{"formula": "Zr2Co2Ga", "sg": "Immm", "xc": "r2SCAN meta-GGA", "cell volume (Z = 2) [Å³]": 159.8}
{"formula": "AuCu₃Hg₄", "sg": "P4/mmm, #123", "xc": "r2SCAN meta-GGA", "volume of the unit cell (Z = 1) [Å³]": 137.0}
{"formula": "Na₂CaPuSe₄", "sg": "P2/m, #10", "xc": "r²SCAN+rVV10", "volume of the unit cell [Å³]": 205.4, "number of atoms in the cell": 8, "volume per atom [Å³]": 25.67}
{"formula": "BaAu2SiTe3Se", "sg": "Cm", "xc": "HSE06 hybrid DFT", "unit-cell volume (Z = 2) [Å³]": 489.7, "volume per atom [Å³]": 30.61}
{"formula": "VAsTe", "sg": "Immm, #71", "xc": "PET-OMat-S (machine-learned potential)", "cell volume [Å³]": 228.0, "number of atoms in the cell": 12}
{"formula": "RbVF₃", "sg": "P6₃/mmc, #194", "xc": "r2SCAN meta-GGA", "unit-cell volume [Å³]": 162.3, "number of atoms in the cell": 10}
{"formula": "MgAc2ZrO6", "sg": "R-3", "xc": "r2SCAN meta-GGA", "unit-cell volume (hexagonal axes) [Å³]": 412.8, "number of atoms in the cell": 30}
{"formula": "AuGa", "sg": "Pnma, #62", "xc": "revTPSS", "cell volume [Å³]": 137.2, "number of formula units Z": 4}
{"formula": "InGaAl₄B₂P₈", "sg": "Pm, #6", "xc": "PET-OMat-S (machine-learned potential)", "conventional cell volume [Å³]": 301.9, "number of atoms in the cell": 16, "volume per atom [Å³]": 18.87}
{"formula": "Eu3WC7", "sg": "Cmcm", "xc": "PBE+U", "unit cell volume (Z = 4) [Å³]": 678.5, "volume per atom [Å³]": 15.42}
{"formula": "Ca₃Au₂Se₂", "sg": "P-3m1, #164", "xc": "r2SCAN meta-GGA", "unit cell volume (7 atoms) [Å³]": 182.3, "volume per atom [Å³]": 26.04}
{"formula": "Sr₂La₂O₅", "sg": "Cmcm, #63", "xc": "r²SCAN+rVV10", "conventional cell volume [Å³]": 622.4, "number of atoms in the cell": 36, "volume per atom [Å³]": 17.29}
{"formula": "double perovskite Sr₂CuIrO₆", "xc": "r2SCAN meta-GGA", "cell volume V [Å³]": 244.6, "number of atoms in the cell": 20, "volume per atom [Å³]": 12.23}
{"formula": "CaAs", "sg": "F-43m", "xc": "MS-PBEl", "unit-cell volume (8 atoms) [Å³]": 316.5}
{"formula": "UCdO4", "sg": "Cmmm", "xc": "PET-MAD-S 1.6 (machine-learned potential)", "unit-cell volume (12 atoms) [Å³]": 170.7}
{"formula": "Ti₅VAu₂", "sg": "P-4m2, #115", "xc": "r²SCAN+D3(BJ)-ATM", "unit cell volume [Å³]": 126.7, "number of atoms in the cell": 8}
{"formula": "Pt₃B₂S₆", "sg": "P6/m, #175", "xc": "r2SCAN meta-GGA", "cell volume (11 atoms) [Å³]": 258.5}
{"formula": "TiSi₂O₆", "sg": "Fdd2, #43", "xc": "HSE06 hybrid DFT", "volume of the unit cell [Å³]": 1285, "number of formula units Z": 8, "volume per atom [Å³]": 17.85}
{"formula": "MoCoP₂", "sg": "Pnma, #62", "xc": "r2SCAN meta-GGA", "conventional cell volume (Z = 4) [Å³]": 203.4}
{"formula": "YbCo2", "sg": "I41/amd", "xc": "MACE-MPA-0 (machine-learned potential)", "volume of the unit cell (12 atoms) [Å³]": 178.6}
{"formula": "NbVN₂", "sg": "P-6m2, #187", "xc": "PET-OMat-S (machine-learned potential)", "unit cell volume [Å³]": 39.64, "number of formula units Z": 1, "volume per atom [Å³]": 9.911}
{"formula": "Li₃Y₂Zr₅N₉", "sg": "R3m, #160", "xc": "DFT (PBEsol)", "unit cell volume (hexagonal axes) [Å³]": 670.9, "number of atoms in the cell": 57}
{"formula": "VSn4", "sg": "I-42m", "xc": "PET-OMat-S (machine-learned potential)", "cell volume [Å³]": 248.6, "number of formula units Z": 2}
{"formula": "NiCo₅Pd₂", "sg": "P3m1, #156", "xc": "DFT-LDA", "conventional cell volume [Å³]": 89.85, "number of atoms in the cell": 8}
{"formula": "diamond-cubic germanium", "sg": "Fd-3m, #227", "xc": "PET-OMat-S (machine-learned potential)", "volume of the unit cell [Å³]": 191.9, "number of atoms in the cell": 8}
{"formula": "GaGe2Sb", "sg": "I-42d", "xc": "PET-OMat-S (machine-learned potential)", "unit-cell volume (16 atoms) [Å³]": 435.6}
{"formula": "Pb₂Sn₈SeSTe₈", "sg": "Cmmm, #65", "xc": "DFT (PBEsol)", "volume of the conventional unit cell [Å³]": 1209, "number of formula units Z": 2}
{"formula": "Ti₂AgGa", "sg": "P4/mmm, #123", "xc": "r2SCAN meta-GGA", "unit-cell volume [Å³]": 65.16, "number of formula units Z": 1}
{"formula": "cupric oxide", "sg": "P4₂/mmc, #131", "xc": "HSE06 hybrid DFT", "cell volume (Z = 2) [Å³]": 43.53, "volume per atom [Å³]": 10.88}
{"formula": "ScGa2N3", "sg": "Immm", "xc": "DFT (PBEsol)", "volume of the unit cell [Å³]": 120.7, "number of formula units Z": 2, "volume per atom [Å³]": 10.06}
{"formula": "LiIn₂AsS₂", "sg": "I-4m2, #119", "xc": "DFT-LDA", "cell volume V [Å³]": 280.0, "number of atoms in the cell": 12, "volume per atom [Å³]": 23.34}
{"formula": "Zr₂RuI₂", "sg": "R-3m, #166", "xc": "r²SCAN+rVV10", "unit-cell volume (hexagonal axes, Z = 3) [Å³]": 406.1, "volume per atom [Å³]": 27.07}